Simulation summary

LiTaO$_3$ (10−10) with an Au (111) overlayer
functional: r²SCAN+rVV10
remark: this method failed a lab check: a work of adhesion's change between two substrates
interface separation energy: 0.580 J/m²
min(W$_{sep}$, 2γ_metal): 0.581 J/m²
contact angle (CA): 122 deg

RbTlSnCl$_6$ (rubidium thallium tin chloride) (P-31c)
functional: r²SCAN+rVV10
electric field gradient (EFG) V$_{zz}$ at rubidium nuclei: 2.81 ×10²¹ V/m²
EFG asymmetry parameter η at the Rb site: 0.00
magnitude of e²qQ/h at the Rb site: 9.06 MHz
highest zero-field quadrupole resonance frequency of the Rb nuclei: 4.53 MHz
electric field gradient (EFG) V$_{zz}$ at thallium nuclei: 6.89 ×10²¹ V/m²
EFG asymmetry parameter η at the Tl site: 0.00

ZnGa$_3$Ge$_2$Te$_2$ (C2)
functional: r²SCAN+rVV10
mean atomic volume: 25.8 Å^3/atom

HfTi2In (P4/mmm)
functional: r2SCAN
net magnetization: 0.00 Bohr magnetons per atom

Cu$_2$InAlSe$_2$S$_2$ (P1)
functional: r2SCAN
remark: signs depend on the cell's orientation
piezoelectric tensor component e$_{31}$: 0.01 C m⁻²
piezoelectric tensor component e$_{32}$: 0.00 C m⁻²
piezoelectric tensor component e$_{33}$: 0.00 C m⁻²
piezoelectric tensor component e$_{34}$: 0.01 C m⁻²
piezoelectric tensor component e$_{35}$: 0.01 C m⁻²
piezoelectric tensor component e$_{36}$: -0.17 C m⁻²

InTeSe (P2$_1$/c)
functional: r²SCAN+rVV10
mean energy of the filled tellurium 5p states measured from the valence band edge: -2.16 eV
Se 4p PDOS per atom integrated over occupied states: 4.3
mean energy of the filled selenium 4p states measured from the valence band edge: -3.38 eV

Zr-Pd-Bi compound Zr$_3$Pd$_3$Bi$_4$ (I-43d)
functional: r²SCAN+SOC
spin splitting ΔE$_{VB}$: 4 meV
conduction-band spin splitting: 6 meV

C14H10ClN3O3S (P-1)
functional: r²SCAN+rVV10
electric field gradient (EFG) V$_{zz}$ at sulfur nuclei: 20.4 ×10²¹ V/m²
EFG asymmetry parameter η at the S site: 0.81
magnitude of e²qQ/h at the S site: 34.2 MHz
highest zero-field quadrupole resonance frequency of the S nuclei: 18.9 MHz
electric field gradient (EFG) V$_{zz}$ at chlorine nuclei: 35.5 ×10²¹ V/m²
EFG asymmetry parameter η at the Cl site: 0.15

TlCu$_2$O$_2$ (thallium copper oxide) (Imma)
functional: r²SCAN+U
size of the spin moment per oxygen atom with spin-orbit interaction included: 0.16 μB

Mo-W compound MoW$_3$ (Immm), under biaxial strain of +2% in the (010) plane
functional: EAM (force field)
minimum optical phonon frequency ω$_{min}$ at the Γ point (imaginary modes negative): 125.6 cm^-1

Pt2CrTe2 (R3m)
functional: r2SCAN
incompressibility: 35 GPa

CsAgSrBr$_4$ (cesium silver strontium bromide) (P2$_1$/m)
functional: r²SCAN+rVV10 shifted to the HSE06 gap
static refractive index n(0): 1.81
electronic part of the relative permittivity (ε$_{el}$): 3.27
index of refraction n for 589 nm light: 1.85
Δn(λ → ∞): 0.044
Δn(589 nm): 0.046
Abbe number (ν$_d$): 31

Ti-Pt-Al compound TiPtAl (P6$_3$/mmc)
functional: r2SCAN
maximum ρλ over the transport axes: 20.7 ×10⁻¹⁶ Ω m²

Ti-Nb-Cr compound TiNbCr$_4$ (F-43m)
functional: HSE06
remark: without LO-TO splitting
maximum zone-center phonon frequency (no LO-TO splitting): 422 cm^-1

wolframite-type MnMoO4 (P2/c), (010) surface
functional: band alignment (HSE06, as a correction to r²SCAN+U+rVV10)
electron injection barrier from GaAs at the most stable face (HSE06): -0.13 eV
hybrid-functional (HSE06) hole barrier ΔE$_v$ from GaAs for the most stable surface: 1.13 eV
HSE06 limiting barrier height for carriers from GaAs: -0.13 eV

TiP$_2$S$_6$ (Fdd2), conduction electrons
functional: HSE06+SOC
Seebeck coefficient at 600 K and a carrier concentration of 1e+18 cm⁻³: -753 μV K⁻¹
Seebeck coefficient at 600 K and a carrier concentration of 1e+19 cm⁻³: -555 μV K⁻¹
Seebeck coefficient at 600 K and a carrier concentration of 1e+20 cm⁻³: -356 μV K⁻¹
Seebeck coefficient at 600 K and a carrier concentration of 1e+21 cm⁻³: -158 μV K⁻¹

K$_5$AuO$_2$Te (P4/mmm)
functional: HSE03+SOC
elastic-constant Debye temperature T$_D$: 196.3 K

Cd$_3$Zn$_3$S$_2$Se$_4$ (Pm), under biaxial strain of +1.6% in the (001) plane
functional: DD-r²SCANH
computed bandgap energy: 1.97 eV

V$_4$C$_2$As (Pnma)
functional: r2SCAN
As 4p PDOS per atom integrated over occupied states: 3.7
As 4p-band center vs. E$_F$ (occupied states): -4.76 eV

LiGdOSe (P4/nmm)
functional: r2SCAN
mean atomic volume: 17.3 Å^3/atom

Sr-Pt-Al compound SrPt$_2$Al$_2$ (I4/mmm)
functional: r2SCAN
Pt 5d PDOS per atom integrated over occupied states: 9.2
Pt 5d-band center vs. E$_F$ (occupied states): -3.77 eV
Al 3p PDOS per atom integrated over occupied states: 2.1
Al 3p-band center vs. E$_F$ (occupied states): -3.84 eV

C$_9$H$_3$Cl$_2$NO$_2$S (C2/c)
functional: LDA
remark: doubtful: it includes the strain energy of another functional's geometry
heat of formation: -0.18 eV atom⁻¹

SrNb2O6 (P-31m)
functional: r2SCAN
hole effective mass m$_h$* in the (001) plane: 3.1 m_e
hole effective mass along the c axis: 2.1 m_e

Sr-Mg-Au-Ga compound Sr$_2$MgAu$_3$Ga$_4$ (P-4m2)
functional: r2SCAN
interband part of Im ε(ω) at a photon energy of 3 eV: 7.3
interband part of Im ε(ω) at a photon energy of 5 eV: 5.5